First-principles data

formula; symmetry; case; method; remark; result
3C-SiC; F-43m; B on C's site; HSE06 hybrid DFT; -; "net spin moment (charge +1) 2 μB; net spin moment (charge 0) 1 μB; net spin moment (charge -1) 0 μB"
InGaZnO4; P2/m; W on In's site, an ordered alloy; HSE06 hybrid DFT; W_In(+3) may not be converged; net spin moment (charge +3) 0 μB
hexagonal GaN; -; S-F pair (S_N–F_i); HSE06 hybrid DFT; -; net spin moment (charge 0) 0 μB
monoclinic ZrO2; P21/c; N on O's site next to a vacancy of O; HSE06 hybrid DFT; -; "net spin moment (charge +4) 1 μB; net spin moment (charge +1) 0 μB; net spin moment (charge 0) 1 μB; net spin moment (charge -1) 0 μB"
zinc blende InP; F-43m, no. 216; Mg-O pair (Mg_In–O_P); HSE06 hybrid DFT; -; net spin moment (charge 0) 0 μB
β-Ga2O3; -; Li-Li pair (Li_Ga–Li_Ga); HSE06 hybrid DFT; the host may rearrange around Li_Ga–Li_Ga(+2); net spin moment (charge +2) 2 μB
HfZrO4; Pc, no. 7; C-La pair (C_O–La_Hf), an ordered alloy; HSE06 hybrid DFT; -; "net spin moment (charge +1) 0 μB; net spin moment (charge -1) 0 μB; net spin moment (charge -3) 0 μB"
2H-WSe2; P63/mmc, no. 194; Ti dopant on a W site (Ti_W); HSE06 hybrid DFT; -; "net spin moment (charge -1) 1 μB; net spin moment (charge -2) 0 μB"
rutile GeO2; -; Ga-N pair (Ga_Ge–N_O); HSE06 hybrid DFT; Ga_Ge–N_O(+4) may not be converged; net spin moment (charge +4) 0 μB
wurtzite AlN; P63mc, no. 186; H-N pair (H_i–N_i); HSE06 hybrid DFT; -; "net spin moment (charge +2) 0 μB; net spin moment (charge +1) 1 μB; net spin moment (charge 0) 0 μB; net spin moment (charge -2) 0 μB"
quartz (SiO2); P3221, no. 154; Ge-Hf pair (Ge_Si–Hf_Si); HSE06 hybrid DFT; -; net spin moment (charge 0) 0 μB
α-Al2O3; -; Mg-vacancy pair (Mg_Al–V_Al); HSE06 hybrid DFT; Mg_Al–v_Al can rearrange into a lower defect; "net spin moment (charge -2) 2 μB; net spin moment (charge -3) 1 μB"